Simulation summary

CePd₂As₂ (#139)
functional: r²SCAN
energy above the convex hull: 28 meV atom⁻¹
atomization energy per atom: 4.52 eV per atom
DOS(EF): 0.31 per eV per atom
bare linear specific-heat coefficient γb: 3.65 mJ/(mol K²)
density ρ: 8.69 g cm⁻³

Sr₃Pd₃In (#63)
functional: r²SCAN
energy above the convex hull: 26 meV atom⁻¹
atomization energy per atom: 3.52 eV per atom
DOS(EF): 0.52 per eV per atom
bare linear specific-heat coefficient γb: 8.68 mJ/(mol K²)
density ρ: 6.25 g cm⁻³